formula & symmetry & theory & formation enthalpy [eV/atom] \\
\hline
Re5Ga4Si6 & P4/n & r²SCAN & -0.3 \\